When NiRhPdGa [F-43m] is calculated with DFT (PBEsol), the unit cell volume is 208.2 Å³ and the number of formula units Z is 4.

We ran HSE06 hybrid DFT on Tl2Ag2HfTe4 [C222] and found that its unit cell volume (Z = 2) is 614.7 Å³.

We ran r2SCAN+rVV10 on MgAs2 [I4122] and found that its unit cell volume (12 atoms) is 286.3 Å³ and its volume per atom is 23.86 Å³.

When SrTiO3 [Amm2] is calculated with rigid-ion Morse (force field) (remark: doubtful), the unit cell volume (10 atoms) is 120.7 Å³ and the volume per atom is 12.07 Å³.

When Mg10TlIn [C2] is calculated with r2SCAN meta-GGA, the unit cell volume (Z = 2) is 539.4 Å³.

We ran r2SCAN meta-GGA on ScMnGe [P-62m] and found that its unit cell volume is 155.3 Å³ and its number of atoms in the cell is 9.

When rock-salt KF is calculated with optB86b-vdW, the unit cell volume is 151.1 Å³ and the number of atoms in the cell is 8.

When Sc3Cu2Zn4 [C2/m] is calculated with r2SCAN meta-GGA, the unit cell volume is 296.1 Å³, the number of atoms in the cell is 18 and the volume per atom is 16.45 Å³.

We ran DFT (PBEsol) on CaVGe3 [P63/mmc] and found that its unit cell volume (10 atoms) is 182.2 Å³.

When titanite-type CaGe2O5 [C2/c] is calculated with rigid-ion Morse (force field), the unit cell volume is 378.2 Å³, the number of atoms in the cell is 32 and the volume per atom is 11.82 Å³.

When ScIn3O4Cl2Br2 [Fmm2] is calculated with HSE06+D3(BJ), the unit cell volume is 942.0 Å³, the number of atoms in the cell is 48 and the volume per atom is 19.62 Å³.

We ran r2SCAN meta-GGA on Zr6Co16Ge7 [Fm-3m] and found that its unit cell volume (116 atoms) is 1550 Å³.

We ran r2SCAN meta-GGA on NbVMo2 [Fm-3m] and found that its unit cell volume is 248.6 Å³ and its number of formula units Z is 4.

When WPtNi [I4mm] is calculated with MACE-MPA-0 (machine-learned potential), the unit cell volume (6 atoms) is 84.57 Å³ and the volume per atom is 14.10 Å³.

We ran r2SCAN+rVV10 on YInTe2 [R-3m] and found that its unit cell volume (hexagonal axes, 12 atoms) is 399.0 Å³ and its volume per atom is 33.25 Å³.

We ran r2SCAN+rVV10 on PtNb2Te6 [C2/m] and found that its unit cell volume is 491.7 Å³, its number of formula units Z is 2 and its volume per atom is 27.32 Å³.